rVV10 gives AlSBr (space group C2/m) a conventional cell volume of 313.3 Å³, a number of atoms in the cell of 12 and a volume per atom of 26.11 Å³.

r²SCAN+D3(BJ)-ATM predicts that KNbO3 (space group C2/m) has a unit cell volume of 313.3 Å³ and a number of formula units Z of 4.

DFT-r2SCAN predicts that LiUO3 (space group R3c) has a cell volume V (hexagonal axes) of 382.8 Å³ and a number of atoms in the cell of 30.

r²SCAN+rVV10 predicts that LuAlO3 (space group Pnma) has a volume of the unit cell (Z = 4) of 196.8 Å³.